DFT results

Compound; Symmetry; Case; Functional; Remark; Result
triclinic C16H22ORu; P-1, no. 2; -; HSE06; -; "theoretical min. direct gap 4.51 eV; theoretical Eg (with SOC) 4.50 eV"
monoclinic K3ErBi2S6; C2/m, no. 12; -; r2SCAN+rVV10; 4f levels left out; "distance to the convex hull 0.0 meV atom⁻¹; density 4.73 g/cm³; E_form (SOC) -1.321 eV atom⁻¹"
hexagonal BaVS3; P63/mmc, no. 194; -; r2SCAN + spin-orbit coupling; -; "magnetocrystalline anisotropy coefficient 0.24 MJ/m³; magnetic anisotropy energy (MAE) 0.16 meV per magnetic atom; spin part of the magnetisation 0.10 T"
cubic La2CoScO6; Fm-3m, no. 225; -; r2SCAN+U shifted to the HSE06 gap; -; "optical absorption edge at 10 μm⁻¹ (direct transitions only) 5.07 eV; α_direct at λ = 589 nm 0.00 per μm; ideal solar cell efficiency η (thickness L = 0.5 μm, direct absorption) 0.0 %"
tetragonal TaNb2Si2; P4/mbm, no. 127; -; r2SCAN+SOC; -; formation energy from the elements -0.70 eV atom⁻¹
CrGa3; P42/mnm; -; r²SCAN; -; volume 16.7 Å³ per atom
AgAuIn2S4; I-42m; -; HSE06; -; theoretical bandgap energy 0.78 eV
orthorhombic BaTi2Nb2O6; Cmmm, no. 65; F_O (6-fold site), on 1 of 18 sublattice sites; SOGGA11; doubtful: it includes the strain energy of another functional's geometry; energy of substitution -0.44 eV
orthorhombic Au2CuIn; Pmmn, no. 59; -; r²SCAN; -; formation energy from the elements -0.12 eV atom⁻¹
Fm-3m Co(111) on Fm-3m Pt(111); -; -; r2SCAN+rVV10; -; "separation work 4.59 J/m^2; shortest interfacial contact distance 2.42 Å; contact potential difference Φ(Co) − Φ(Pt) -0.52 eV"
tetragonal Ti3Mo2Cu; P4/mmm, no. 123; -; optB88-vdW; -; near-Fermi-level density of states (DOS, window half-width ≈ 0.2 eV) 1.133 states/eV per atom
Mg in place of Ge or Si at the interface of Ge on Si0.25Ge0.75(001); -; 0.79×10¹⁴ per cm²; r²SCAN; the alloy is an ordered stand-in; "dopant energy at the interface relative to that in bulk Si0.25Ge0.75 -0.25 eV; impurity energy at the interface relative to the Ge interior 0.05 eV"
tetragonal Co2TiIn; P4/mmm, no. 123; -; r²SCAN; -; "Re εr at 633 nm wavelength 16; imaginary part of the dielectric function at 633 nm 26"
Ca2Mg3Cu; P63/mmc; -; r²SCAN; -; "mean atoms-in-molecules (AIM) charge on Ca 1.24 e; mean atoms-in-molecules (AIM) charge on Mg 0.15 e; mean atoms-in-molecules (AIM) charge on Cu -2.91 e"
monoclinic Sc2NiGa3; Cm, no. 8; -; r²SCAN; -; "orbital-resolved DOS at EF for Sc 3d (eV⁻¹ per Sc atom) 0.73; orbital-resolved DOS at EF for Ni 3d (eV⁻¹ per Ni atom) 0.40; orbital-resolved DOS at EF for Ga 4s (eV⁻¹ per Ga atom) 0.023; orbital-resolved DOS at EF for Ga 4p (eV⁻¹ per Ga atom) 0.26"
monoclinic Sb4Te3Se3; Cm, no. 8; -; vdW-DF-cx; -; formation energy from the elements -0.20 eV atom⁻¹